DFT results

According to DFT (r2SCAN), LiZr₃Ga₂N (#227) has a cell volume (Z = 16) of 1809 Å³. At the DFT (PBEsol) level, Ta7Ir (Pm-3) shows a cell volume of 138.7 Å³ and a number of formula units Z of 1. At the DFT (r2SCAN) level, Li₂MnSnO₄ (#119) shows a cell volume (16 atoms) of 165.4 Å³. According to SevenNet-l3i5 (machine-learned potential), FePt6Hg (P4/mmm) has a cell volume (8 atoms) of 126.0 Å³ and a volume per atom of 15.74 Å³. According to DFT (PBEsol), cesium hexafluorobismuthate (#148) has a cell volume (hexagonal axes, Z = 3) of 456.1 Å³. According to hybrid DFT (HSE06), tellurium (#152) has a cell volume (3 atoms) of 109.6 Å³. According to r2SCAN-L, GaO (Imm2) has a cell volume of 123.7 Å³ and a number of atoms in the cell of 8. At the DFT (PBEsol) level, Cd2HgSe2Te (P3m1) shows a cell volume (Z = 1) of 181.4 Å³.